Computed values

1. hexagonal CaP [P-6m2]: PET-OMat-S (machine-learned potential) unit cell volume 97.68 Å³, number of atoms in the cell 4
2. cubic CuMg [Pm-3m]: AM05 cell volume 30.36 Å³, number of atoms in the cell 2
3. monoclinic Al₂ScPd₂ [C2/m]: WC cell volume (Z = 2) 166.0 Å³, volume per atom 16.60 Å³
4. tetragonal Pt₄Au [I4/m]: EAM (force field) volume of the unit cell 153.8 Å³, number of atoms in the cell 10
5. trigonal Pt₅SSe₈Te [P3m1]: r2SCAN+D3(BJ) unit cell volume 315.7 Å³, number of atoms in the cell 15, volume per atom 21.05 Å³
6. orthorhombic AgGaTe₂ [Aem2]: PBE+D3(BJ) volume of the conventional unit cell (32 atoms) 985.4 Å³
7. cubic Ba₂InTaO₆ [Fm-3m]: MACE-MPA-0 (machine-learned potential) unit cell volume 591.4 Å³, number of formula units Z 4, volume per atom 14.78 Å³
8. trigonal Mg₃Pd₄Al₂ [P-3m1]: SevenNet-0 (machine-learned potential) unit cell volume 141.3 Å³, number of formula units Z 1
9. tetragonal MgScSi₂ [P4/mmm]: r²SCAN unit-cell volume 68.10 Å³, number of atoms in the cell 4
10. monoclinic Si₄CGe₃ [Cm]: LDA volume of the unit cell 281.2 Å³, number of atoms in the cell 16
11. tetragonal Mg₂HfNbO₆ [P4/mmm]: GGA-PBEsol unit cell volume (Z = 1) 128.7 Å³
12. InAlPBi [P3m1]: AM05 cell volume V 114.8 Å³, number of atoms in the cell 4
13. rhombohedral La₂Y₂Zn₃Ga [R3m]: GGA-PBEsol unit cell volume (hexagonal axes, 24 atoms) 568.0 Å³, volume per atom 23.67 Å³
14. CdBe4Se5 [I-4m2]: MACE-MPA-0+D3(BJ) (machine-learned potential) volume of the conventional unit cell 378.9 Å³, number of formula units Z 2
15. trigonal KVAsI₆ [P312]: r2SCAN+U+rVV10 unit-cell volume 351.4 Å³, number of atoms in the cell 9
16. tetragonal Pd₃NiCu₂ [P4/mmm]: vdW-DF-cx unit-cell volume 78.11 Å³, number of atoms in the cell 6